DFT results

r²SCAN predicts that the inner-shell 3d electrons of Y atoms in Y3Ir2Ge3 (Cmcm, no. 63) (reference: yttrium, in space group 194) has a binding energy from the Fermi level of 155.95 eV, a binding energy shift of 0.15 eV, an initial state part of the shift of -0.26 eV and a screening part of the shift of 0.40 eV.
RS-DDH predicts that CaZrP2O8 (C2/m, no. 12) (on the lattice of SrZrP2O8) has a calculated band gap of 7.19 eV.
r²SCAN+rVV10 gives Cs2Pd3S4 (P63/mmc, no. 194) an energy of formation of -0.89 eV/atom.
r²SCAN gives MnRhPdAl (I-4m2, no. 119) a net moment of 0.00 μB/atom.
PET-OMat-S (machine-learned potential) predicts that TaZn3 (P-6m2, no. 187) has a volume of 15.9 Å³/atom.
r²SCAN gives beta-LaS2 (at 300 K) a lattice thermal conductivity (a) of 3.1 W/(m K), a lattice thermal conductivity (b) of 2.3 W/(m K) and a lattice thermal conductivity (c) of 3.1 W/(m K).
BLYP gives ScInS3 (R3c, no. 161) an energy of formation of -1.35 eV/atom.
r²SCAN predicts that AuAs2 (Pa-3, no. 205) has an absorption of a small sphere in water (400 to 700 nm) of 12 μm²/μm³ and an absorption of a small sphere in water (700 to 1350 nm) of 5.7 μm²/μm³.
r²SCAN+rVV10 gives 4Hc-TaSe2 (P63mc, no. 186) a mean phonon frequency (Ta) of 135 cm-1.
r²SCAN gives Y3CrB7 (Cmcm, no. 63) a nearest neighbours (B–B) of 1.74 Å, a nearest neighbours (Cr–B) of 2.28 Å and a nearest neighbours (Y–B) of 2.63 Å.
r²SCAN+rVV10 predicts that Cs6K3GaSb4 (P63/mmc, no. 194) (at 300 K) has a lattice thermal conductivity within one 100 nm grain (a) of 0.45 W/(m K), a lattice thermal conductivity within one 100 nm grain (b) of 0.45 W/(m K) and a lattice thermal conductivity within one 100 nm grain (c) of 0.36 W/(m K).
r²SCAN+rVV10 predicts that a SiO2(100) (P41212)/orthorhombic Zn2SnO4(010) [spinel (110)] stack has a shortest distance across of 1.59 Å.
r²SCAN+rVV10 gives AgCrO4 (P21/c, no. 14) a distance to the next valence band of its spin of 0.00 eV.
PBE0 predicts that the H_i–V_Hf complex in zircon-type HfSiO4 (remark: the host may rearrange around v_Hf–H_i(+1)) has a binding energy (positive if they attract) (v_Hf(0) + H_i(+1) → v_Hf–H_i(+1)) of 1.86 eV.
r²SCAN shifted to the HSE06 gap + SOC gives FrLiMgTe2 (I-4m2, no. 119) a refractive index at 589 nm (across c) of 2.37 and a refractive index at 589 nm (along c) of 2.35.
r²SCAN predicts that Ba2La4S7O (R3m, no. 160) has an energy of formation of -2.54 eV/atom.
r²SCAN predicts that Y2Pt5Au (Pbam) has a states at Fermi level with spin-orbit coupling of 0.43 per eV per atom.
r²SCAN predicts that CaLa2Sn5 (Cmcm, no. 63) has a plasma frequency of 2.21 eV, a rms Fermi velocity of 3.40 ×10⁵ m/s, a resistivity times mean free path of 37.5 ×10⁻¹⁶ Ω m², a lowest plasma frequency of 2.18 eV, a highest plasma frequency of 2.23 eV and a resistivity times mean free path along best axis of 37.0 ×10⁻¹⁶ Ω m².
r²SCAN predicts that BaLaAu4 (I-4m2) has a mean Bader charge (Ba) of 1.35 e, a mean Bader charge (La) of 1.73 e and a mean Bader charge (Au) of -0.77 e.
r²SCAN gives Pt5CdGe (P4/mmm, no. 123) a wavelength (dip in reflectance) of 670 nm and a reflectance (dip in reflectance) of 60 %.
PBEsol predicts that the point defect Mn_Al in CaF2-type PtAl2 (1 in 16) has a substitution energy of 1.62 eV.
r²SCAN+rVV10 gives Tl3I2Br (Immm, no. 71) a band centre from the valence band top (filled shells, Br 4p) of -2.18 eV.
r²SCAN predicts that WC-type HfS (P-6m2) has an interband ε2 (3 eV) of 15 and an interband ε2 (5 eV) of 5.7.
r²SCAN + SOC gives holes in the valence band of PbLa3VO8 (Cmcm, no. 63) a Seebeck coefficient at 900 K (doping 1e+18 per cm³) of 796 μV/K, a Seebeck coefficient at 900 K (doping 1e+19 per cm³) of 597 μV/K, a Seebeck coefficient at 900 K (doping 1e+20 per cm³) of 399 μV/K and a Seebeck coefficient at 900 K (doping 1e+21 per cm³) of 197 μV/K.